F-43m YNiSb(110) on R3c ZnSnO3(11-20) was studied in r²SCAN+rVV10, where its work of separation equals 2.32 J/m², its shortest distance across equals 1.98 Å and its interface dipole equals -1.44 eV. Within DFT-PBEsol, ordered HgSe₀.₄Te₀.₆ (space group R3m) (+0.75% uniaxial deformation along [11̄00]) is found to have an energy relative to the unstrained cell of 0.156 meV/atom and a uniaxial stress, positive in tension of 0.237 GPa.